First-principles data

[r²SCAN] La3Na4O24SrTa2V6 [C2]: unit cell volume (Z = 2) = 919.2 Å³
[r²SCAN] Y3CoO6 (yttrium cobalt oxide) [R-3]: unit cell volume (hexagonal axes) = 777.6 Å³, number of formula units Z = 6, volume per atom = 12.96 Å³
[r²SCAN] tetragonal SrHfO3 [I4/mcm]: unit cell volume = 271.7 Å³, number of atoms in the cell = 20, volume per atom = 13.59 Å³
[r²SCAN] CsHgBr3 (cesium mercury bromide) [Pm-3m]: unit cell volume (Z = 1) = 176.5 Å³
[GGA-PBE] intermetallic Ti6RhIr [Pm-3]: unit cell volume (Z = 1) = 126.5 Å³
[GGA-PBEsol] Sr4Sc2C (strontium scandium carbide) [I41/amd]: unit cell volume (28 atoms) = 965.1 Å³
[OFR2] intermetallic Ru2NiAl3 [P4/mmm]: unit cell volume (Z = 1) = 76.50 Å³
[GGA-PBE] W3MoSi8 [Immm]: unit cell volume (24 atoms) = 327.8 Å³
[GGA-PBEsol] BaLa4O21Rb2Ta5Tl [C2/m]: unit cell volume (Z = 4) = 2266 Å³, volume per atom = 16.66 Å³
[CHGNet 0.3.0 (machine-learned potential)] Sr2ScTaO6 [P4/mmm]: unit cell volume (10 atoms) = 136.5 Å³
[HSE] BeC2CaO6 [Ibam]: unit cell volume (Z = 4) = 419.6 Å³
[Stillinger-Weber (force field)] Cd2HgSe3 [I-4m2]: unit cell volume (12 atoms) = 334.1 Å³